DFT results

[r2SCAN] La4Ru11Rh4GeAs48 in R-3: volume = 18.6 Å³ per atom